{"compound": "Ba2V2Se5", "space_group": "Pnma", "method": "r²SCAN", "mass density [g cm⁻³]": 4.94, "energy relative to the most stable decomposition products [meV per atom]": 114, "cohesive energy per atom [eV/atom]": 4.40, "DOS(E_F) [per eV per atom]": 0.41}
{"compound": "Cu3ZnFe8O16", "space_group": "P1", "method": "r2SCAN+U", "mass density [g cm⁻³]": 5.33, "energy relative to the most stable decomposition products [meV per atom]": 50}